Crystal  Space group  Functional  Result
Mn₂Pd₃Ag₄Au₂  C2/m, No. 12  r2SCAN  unit cell volume (22 atoms) 357.0 Å³; volume per atom 16.23 Å³
MgCd7Te16  P-1  r2SCAN  conventional cell volume (24 atoms) 747.8 Å³
YRh₂Si  P6₃/mmc, No. 194  r2SCAN  volume of the conventional unit cell (24 atoms) 396.2 Å³; volume per atom 16.51 Å³
Li4TiNi3O8  C2/m  PBE+U  unit cell volume 286.4 Å³; number of atoms in the cell 32
Ag₃Bi  P6̄m2, No. 187  PBEsol  volume of the unit cell 82.72 Å³; number of atoms in the cell 4
CsBC2F8  P21/m  r2SCAN  cell volume V (24 atoms) 360.2 Å³
Ba₂MgPd  R3m, No. 160  PBEsol  unit cell volume (hexagonal axes, Z = 3) 463.5 Å³
Rb₃SiTe₃  C2/m, No. 12  r2SCAN  unit cell volume (28 atoms) 1167 Å³
MgZnO₂  R3̄m, No. 166  r2SCAN+D4  cell volume (hexagonal axes) 113.1 Å³; number of formula units Z 3
BiIn₂GaO₆  R3, No. 146  MACE-MPA-0+D3(BJ) (machine-learned potential)  unit cell volume (hexagonal axes, 30 atoms) 382.9 Å³; volume per atom 12.76 Å³
Lu₂ZrO₅  I4̄m2, No. 119  r2SCAN  unit cell volume 210.1 Å³; number of atoms in the cell 16
As2PTe3  Cm  rVV10  cell volume 1338 Å³; number of atoms in the cell 48; volume per atom 27.88 Å³